First-principles data

1. MoRh2Zn2 (Cmmm, No. 65): r2SCAN (remark: elastically unstable) calculated density 9.86 g/cm^3